Computed values

Compound & Symmetry & Functional & Result \\
\hline
B11 TiAg & - & r2SCAN+D4 & unit-cell volume (Z = 2) 67.88 Å³ \\
BiTeCl & P63mc & r²SCAN & unit-cell volume 208.5 Å³; number of atoms in the cell 6; volume per atom 34.75 Å³ \\
ZB InP & - & Vashishta (force field) & unit-cell volume (Z = 4) 202.1 Å³ \\
Ag2HgSiO4 & I-42m & N12 & unit-cell volume (Z = 2) 230.1 Å³ \\
VMnP & P4/nmm & MACE-MPA-0 (machine-learned potential) & unit-cell volume (6 atoms) 70.66 Å³; volume per atom 11.78 Å³ \\
ordered MgS0.5Se0.5 & R-3m & PET-MAD-S 1.6 (machine-learned potential) & unit-cell volume (hexagonal axes, 24 atoms) 457.7 Å³ \\
Hf2Ti2CN3 & P-3m1 & HSE03 & unit-cell volume 85.80 Å³; number of atoms in the cell 8; volume per atom 10.73 Å³ \\
YCo2B2 & I4/mmm & PBEsol & unit-cell volume (10 atoms) 114.2 Å³ \\
B2 PdAl & Pm-3m & OFR2 & unit-cell volume 28.13 Å³; number of formula units Z 1 \\
VWIrPt & Pmmm & r²SCAN & unit-cell volume (4 atoms) 57.68 Å³ \\
SnSb3 & R-3m & HSE06 & unit-cell volume (hexagonal axes) 730.1 Å³; number of formula units Z 6; volume per atom 30.42 Å³ \\
Ni3PdO4 & R-3m & r2SCAN+U & unit-cell volume (hexagonal axes) 233.5 Å³; number of atoms in the cell 24; volume per atom 9.730 Å³ \\
TiNb & Cmmm & SevenNet-l3i5 (machine-learned potential) & unit-cell volume 70.68 Å³; number of formula units Z 2; volume per atom 17.67 Å³ \\
ordered Cd0.5Zn0.5Te & I-42d & PBEsol & unit-cell volume 495.7 Å³; number of atoms in the cell 16; volume per atom 30.98 Å³ \\
K3Au2Tl3 & P-62m & r2SCAN+rVV10 & unit-cell volume (8 atoms) 255.5 Å³ \\
TiTaF7 & Pnnm & r2SCAN+U+rVV10 & unit-cell volume (36 atoms) 468.7 Å³ \\
CuTiSn2Se5 & Cmc21 & r2SCAN+rVV10 & unit-cell volume 835.9 Å³; number of formula units Z 4 \\
NbOBr3 & Ama2 & r2SCAN+rVV10 & unit-cell volume (20 atoms) 558.8 Å³; volume per atom 27.94 Å³ \\
TiPd5Si & P4/mmm & PET-OMat-S (machine-learned potential) & unit-cell volume (Z = 1) 106.9 Å³ \\
NiAg7 & I4/mmm & PBEsol & unit-cell volume (Z = 2) 253.5 Å³; volume per atom 15.85 Å³ \\
CaRu2O6 & P-31m & r²SCAN & unit-cell volume 112.5 Å³; number of atoms in the cell 9 \\
Rb2PdH6 & Fm-3m & WC & unit-cell volume (36 atoms) 608.3 Å³ \\
Pb6Sn4SeS3Te6 & C2 & MACE-MPA-0 (machine-learned potential) & unit-cell volume (40 atoms) 1263 Å³ \\
Ra4Cu3TeO12 & R-3m & r²SCAN & unit-cell volume (hexagonal axes) 849.6 Å³; number of atoms in the cell 60 \\